DFT results

dialuminum trisulfide in C2/m by r2SCAN meta-GGA -> shortest Al–S bond length 2.23 Å
rock-salt hafnium(III) nitride in Fm-3m by r2SCAN meta-GGA -> shortest Hf–N bond length 2.26 Å
SrIr4Ga2Ge4 in I-42m by r2SCAN meta-GGA -> shortest Ir–Ge bond length 2.37 Å, shortest Ir–Ga bond length 2.63 Å, shortest Sr–Ge bond length 3.23 Å
ZnSnTeO6 in P321 by r2SCAN meta-GGA -> shortest Te–O bond length 1.91 Å, shortest Sn–O bond length 2.04 Å, shortest Zn–O bond length 2.05 Å
Na4ThSe4 in C2/m by r²SCAN+rVV10 -> shortest Na–Se bond length 2.85 Å, shortest Th–Se bond length 2.88 Å
CaPuTi2O6 in Pc by r²SCAN+U -> shortest Ti–O bond length 1.95 Å, shortest Pu–O bond length 2.34 Å, shortest Ca–O bond length 2.36 Å
RbHgTlTe in F-43m by r²SCAN+rVV10 -> shortest Hg–Tl bond length 3.55 Å, shortest Rb–Hg bond length 3.55 Å, shortest Rb–Te bond length 3.55 Å
LiAg3HfTe4 in P-43m by r²SCAN+rVV10 -> shortest Hf–Te bond length 2.76 Å, shortest Ag–Te bond length 2.78 Å, shortest Li–Te bond length 2.82 Å
FeNi2Ir3 in C2/m by r2SCAN meta-GGA -> shortest Ni–Ir bond length 2.58 Å, shortest Fe–Ir bond length 2.59 Å
Sc2Mg3Ag2 in C2/m by r2SCAN meta-GGA -> shortest Mg–Ag bond length 2.68 Å, shortest Sc–Ag bond length 2.91 Å
LiGd3SiS7 in P6_3 by r2SCAN meta-GGA -> shortest Si–S bond length 2.10 Å, shortest Li–S bond length 2.55 Å, shortest Gd–S bond length 2.77 Å
BaPdNpTe3 in P2_1/m by r²SCAN+rVV10 -> shortest Pd–Te bond length 2.66 Å, shortest Np–Te bond length 3.07 Å, shortest Ba–Te bond length 3.47 Å
CaNiOTe in P21/m by r2SCAN meta-GGA -> shortest Ni–O bond length 1.95 Å, shortest Ca–O bond length 2.27 Å, shortest Ni–Te bond length 2.55 Å
La4Pt9Al24 in P-1 by r2SCAN meta-GGA -> shortest Pt–Al bond length 2.53 Å, shortest La–Al bond length 3.13 Å
MnAuZn4 in P6/mmm by r2SCAN meta-GGA -> dNN(Zn–Zn) 2.50 Å, shortest Mn–Au bond length 2.71 Å
Ba2GeSe4 in Ama2 by r²SCAN+rVV10 -> shortest Ge–Se bond length 2.37 Å, shortest Ba–Se bond length 3.12 Å
alpha′H-calcium orthosilicate in Pnma by r2SCAN meta-GGA -> shortest Si–O bond length 1.62 Å, shortest Ca–O bond length 2.26 Å
C8H8N2Na2O14U in P-1 by r²SCAN+U -> shortest O–H bond length 0.97 Å, shortest C–O bond length 1.22 Å, shortest C–N bond length 1.33 Å, shortest U–O bond length 1.78 Å, shortest Na–O bond length 2.34 Å
Y2ScTe3 in Immm by r²SCAN+rVV10 -> shortest Sc–Te bond length 2.94 Å, shortest Y–Te bond length 3.03 Å
CaZnSi2O6 in C2/c by r2SCAN meta-GGA -> shortest Si–O bond length 1.61 Å, shortest Zn–O bond length 1.90 Å, shortest Ca–O bond length 2.28 Å
Fr3YbF6 in R-3m by r2SCAN meta-GGA -> shortest Yb–F bond length 2.14 Å, shortest Fr–F bond length 2.99 Å
PtAu5 in C2/m by r2SCAN meta-GGA -> shortest Pt–Au bond length 2.84 Å, dNN(Au–Au) 2.86 Å
CsAgScTe3 in P21/m by r²SCAN+rVV10 -> shortest Ag–Te bond length 2.77 Å, shortest Sc–Te bond length 2.91 Å, shortest Cs–Te bond length 3.77 Å
TiIrZn in P-3m1 by r2SCAN meta-GGA -> shortest Ti–Ir bond length 2.58 Å, dNN(Zn–Zn) 2.65 Å
C8H6Cl2Cu2N4 in P2_1/c by r²SCAN+rVV10 -> shortest C–H bond length 1.08 Å, shortest C–N bond length 1.33 Å, dNN(C–C) 1.38 Å, shortest Cu–N bond length 1.92 Å, shortest Cu–Cl bond length 2.29 Å
Ti2Ta4Ge3C3 in C2/c by r2SCAN meta-GGA -> shortest Ti–C bond length 2.15 Å, shortest Ta–C bond length 2.17 Å, shortest Ti–Ge bond length 2.68 Å
Cs3PrAc2Se6 in C2/m by r²SCAN+rVV10 -> shortest Pr–Se bond length 3.02 Å, shortest Ac–Se bond length 3.12 Å, shortest Cs–Se bond length 3.61 Å
Nb2V5Mo4 in P-1 by r2SCAN meta-GGA -> shortest V–Mo bond length 2.57 Å, dNN(V–V) 2.58 Å, shortest Nb–Mo bond length 2.66 Å
Ba2Pt3Zn in Pmm2 by r2SCAN meta-GGA -> shortest Pt–Zn bond length 2.50 Å, dNN(Pt–Pt) 2.60 Å, shortest Ba–Pt bond length 3.37 Å
Sr2Ag12Ga5 in R-3m by r2SCAN meta-GGA -> dNN(Ga–Ga) 2.55 Å, shortest Ag–Ga bond length 2.74 Å, shortest Sr–Ag bond length 3.37 Å
ScCuSn in P-62m by r2SCAN meta-GGA -> shortest Cu–Sn bond length 2.65 Å, shortest Sc–Sn bond length 2.93 Å
VRu2Pd in P4/mmm by r2SCAN meta-GGA -> shortest Ru–Pd bond length 2.67 Å, shortest V–Ru bond length 2.67 Å